formula	space group	theory	result
Cs23Ti12O35	P1	r²SCAN+U	cell volume V 1639 Å³; number of atoms in the cell 70
Zn2VN3	Cmc21	SOGGA	cell volume V 270.9 Å³; number of formula units Z 4
Sn3S2Se4	C2/m	SevenNet-0+D3(BJ) (machine-learned potential)	cell volume V (18 atoms) 438.4 Å³
Ti6C5	P-3m1	r²SCAN	cell volume V 121.3 Å³; number of atoms in the cell 11
Sr3Al2As3P	C2	PET-OMat-S (machine-learned potential)	cell volume V (36 atoms) 967.5 Å³; volume per atom 26.87 Å³
MgLaCuGa2	I-4m2	MACE-MPA-0 (machine-learned potential)	cell volume V (Z = 2) 209.2 Å³; volume per atom 20.92 Å³
MgHg2Se2S	P1	PBEsol	cell volume V (12 atoms) 320.0 Å³; volume per atom 26.66 Å³
SrAl2S4	Cccm	r²SCAN	cell volume V 663.3 Å³; number of formula units Z 4
FeNiB2	Pmn21	r²SCAN	cell volume V (Z = 2) 63.84 Å³
NbAl2Mn3	P4/mmm	LDA	cell volume V (Z = 1) 76.02 Å³
NaYAsBr	R3m	PET-OMat-S (machine-learned potential)	cell volume V (hexagonal axes) 336.7 Å³; number of formula units Z 3
Li24Nb7TcO32	Cm	r²SCAN	cell volume V 1179 Å³; number of atoms in the cell 128